Within r2SCAN meta-GGA, the Ni-In-Ga compound Ni3InGa2 (P-6m2, #187) is found to have a ħω_p (r²SCAN) of 5.35 eV, a r2SCAN resistivity of a square wire of width 8 nm at room temperature of 7.1 μΩ·cm, a phonon-limited resistivity at 77 K from the Ziman formula (r2SCAN) of 1.07 μΩ·cm, a Drude momentum relaxation time at room temperature calculated with r²SCAN of 23.0 fs, a r2SCAN phonon-limited TCR at room temperature of 0.366 % per K and an electrical resistivity anisotropy ratio (max/min) of 8.81.

a (102)-oriented YZnAsO surface (P4/nmm, #129) (outermost layer ZnO, subsurface As, from the bulk band edges) was studied in r2SCAN meta-GGA, where its surface EA equals 2.59 eV.

C on Sb's site in wurtzite GaSb (P63mc) (in the growth that favours it most) was studied in r2SCAN+rVV10 with HSE06 band edges, where its formation energy with the Fermi level at midgap equals 1.90 eV.

Ge13C (I-4m2, #119) was studied in r2SCAN meta-GGA, where its lowest optical phonon frequency at Γ (imaginary shown as negative) equals 52.36 cm⁻¹.

the lanthanum cadmium silicide La2CdSi2 (P4/mbm, #127) was studied in r2SCAN meta-GGA, where its La 5d electron count per atom (filled states) equals 2.3, its normalized first moment of the occupied La 5d projected density of states about EF equals -2.03 eV, its La 4f electron count per atom (filled states) equals 0.1, its normalized first moment of the occupied La 4f projected density of states about EF equals -1.52 eV, its Cd 4d electron count per atom (filled states) equals 9.9 and its normalized first moment of the occupied Cd 4d projected density of states about EF equals -8.92 eV.

filled skutterudite NdFe4Sb12 was studied in r2SCAN meta-GGA, where its electric field gradient Vzz at Nd equals 0.00 ×10²¹ V/m², its electric field gradient Vzz at Fe equals 4.81 ×10²¹ V/m², its asymmetry parameter of the electric field gradient at Fe equals 0.00, its electric field gradient Vzz at Sb equals -17.6 ×10²¹ V/m², its asymmetry parameter of the electric field gradient at Sb equals 0.45 and its modulus of the antimony nuclear quadrupole coupling e²Qq/h equals 231 MHz.

Within HSE06 hybrid DFT, the magnesium mercury selenide Mg3Hg4Se7 (R3m, #160) (R3m order with 14% unlike pairs) is found to have a calculated Eg of 0.50 eV.

the strontium titanium ruthenium oxide Sr3Ti2RuO9 (P-3m1, #164) was studied in r2SCAN meta-GGA, where its shortest Ti–O distance equals 1.95 Å, its shortest Ru–O distance equals 1.97 Å and its shortest Sr–O distance equals 2.76 Å.

An As-on-Ga antisite in gallium aluminum arsenide GaAl3As4 (P-43m, #215) (in the growth that favours it most) was studied in r2SCAN with HSE06 band edges, where its E_form at the VBM (q = +2) equals 0.01 eV, its E_form at the VBM (q = +1) equals 0.53 eV, its E_form at the VBM (q = 0) equals 1.51 eV, its E_form at the VBM (q = -1) equals 3.63 eV and its E_form at the VBM (q = -2) equals 5.68 eV.

Li4P2O7 (lithium diphosphate) (P2_1/c, #14) was studied in r2SCAN meta-GGA, where its bulk modulus B0 equals 60 GPa.

the Y-In-Sn compound Y2InSn3 (Cmmm, #65) was studied in r2SCAN meta-GGA, where its CIELAB lightness L* equals 80, its a* coordinate in CIELAB color space equals 2, its CIELAB yellow-blue coordinate b* equals 0.00 and its CIELAB chroma C* equals 2.

the strontium copper arsenide SrCu5As3 (Cmcm, #63) was studied in r2SCAN meta-GGA, where its 4d-projected local density of states at the Fermi level per eV per strontium atom equals 0.17, its 3d-projected local density of states at the Fermi level per eV per copper atom equals 0.18, its 4s-projected local density of states at the Fermi level per eV per arsenic atom equals 0.040 and its 4p-projected local density of states at the Fermi level per eV per arsenic atom equals 0.53.

Within r2SCAN+rVV10, RbScGeCl6 (P312) is found to have a shortest Sc–Cl distance of 2.49 Å, a shortest Ge–Cl distance of 2.65 Å and a shortest Rb–Cl distance of 3.23 Å.

Within a learned potential, harmonic, on a structure that the potential relaxed and DFT didn't, the zinc hafnium tantalum oxide ZnHfTa2O8 (C2/c, #15) is found to have a MLIP-predicted lowest ω_opt(Γ) (< 0 if imaginary) of 65 cm⁻¹, a maximum phonon frequency at Γ from a machine-learned interatomic potential (no NAC) of 864 cm⁻¹, a lowest phonon frequency at cell-doubling wavevectors from a machine-learning potential (negative if imaginary) of 50 cm⁻¹, a frequency of the most unstable phonon mode with a machine-learned interatomic potential (negative, or 0 if all modes are stable) of 0 cm⁻¹, a MLIP maximum phonon frequency of 908 cm⁻¹ and a MLIP-predicted mean phonon wavenumber of 372 cm⁻¹.

CdB5O7F3 (Cmc2_1, #36) was studied in r2SCAN meta-GGA, where its volume per atom equals 10.1 Å³ per atom.

The (110) face of Nb-Mn-Fe-Al compound NbMnFeAl (F-43m, #216) (4.2 Å film) was studied in PBEsol+DMFT, where its largest screened d-shell local moment in the paramagnetic phase equals 2.244 Bohr magnetons and its largest instantaneous d-shell moment m_inst equals 2.790 Bohr magnetons.